DFT results

LDA predicts that Ti3VO8 in No. 115 (remark: another spin order may be lower) has a magnetic moment per formula unit of 0.96 μB.

r2SCAN predicts that LiCuMgS2 in No. 156 has a magnetic moment per formula unit of 0.00 μB.

r2SCAN predicts that Sr2Mg7As6 in R-3 has a magnetic moment per formula unit of 0.00 μB.

r2SCAN gives NbVCrCo in No. 139 (remark: doubtful; another spin order may be lower) a magnetic moment per formula unit of 1.18 μB.